DFT results

We ran r2SCAN meta-GGA on TaLa2MgO6 (R-3, rhombohedral) (-1% (11-20) biaxial strain) and found that its lattice parameter c is 13.12 Å, its mass density is 7.673 g/cc, its mean NN distance is 2.104 Å, its shortest bond length from La to its first coordination sphere is 2.414 Å, its maximum first-shell La–neighbour separation r_max is 2.430 Å and its out-of-plane strain ε_⊥ for the (11-20) orientation is 0.774 %.
When SiGe4C (P3m1, trigonal) (under uniaxial strain of +0.75% in the [1-100] direction) is calculated with GFN1-xTB (tight binding), the atomic volume is 20.4 Å3/atom.
When NbLaRa2O6 (C2/m, monoclinic) is calculated with r²SCAN shifted to the HSE06 gap, the long-wavelength index of refraction is 2.07, the ε_inf is 4.29, the refractive index at 589 nm is 2.12, the birefringence in the long-wavelength limit is 0.008, the double refraction for 589 nm light is 0.009 and the Abbe coefficient is 31.
We ran r2SCAN meta-GGA on BaSn2O3 (Imma) and found that its atomic volume is 21.5 Å3/atom.
We ran r2SCAN meta-GGA on ZrZnPN (R-3m) and found that its density-of-states mass of conduction electrons is 2.5 m_e, its effective density of states in the conduction band at 300 K is 9.8e+19 cm⁻³, its energy separation to the next conduction band is 0.96 eV, its hole effective mass m_h* is 0.36 m_e, its hole DOS mass m_dh is 0.77 m_e and its effective density of states in the valence band at 300 K is 1.7e+19 cm⁻³.
When CdAlAsO (Pca21) is calculated with PBEsol0, the incompressibility is 84 GPa.
We ran r2SCAN meta-GGA on VZn2IO7 (Pc, monoclinic) (remark: signs depend on the cell's orientation) and found that its linear electro-optic coefficient r13 is -1.61 pm/V, its linear electro-optic coefficient r62 is 0.88 pm/V, its linear electro-optic coefficient r53 is -0.53 pm/V and its linear electro-optic coefficient r11 is 0.03 pm/V.
When Ge13C (I-4m2, tetragonal) (-1% (001) biaxial strain) is calculated with r2SCAN meta-GGA, the lowest zone-centre optic mode frequency (negative when imaginary) is 52.17 1/cm.
We ran r2SCAN meta-GGA on SrGa3Ge (I4mm) and found that its mean Bader charge on strontium atoms is 1.41 e, its mean Bader charge on gallium atoms is -0.22 e and its mean Bader charge on germanium atoms is -0.76 e.
We ran r2SCAN meta-GGA on the (10-11) surface of La2RhAl3 (P63/mmc) (ending in Al over Rh) and found that its vacuum work function is 3.43 eV.
We ran r²SCAN+rVV10 on C6H28As4N2O20Zn4 (P-1, triclinic) and found that its E_form is -0.90 eV atom⁻¹.
We ran r2SCAN meta-GGA on Cu2SmLiP2 (P-3m1, trigonal) and found that its electrical resistivity at 300 K is 34.0 μΩ cm.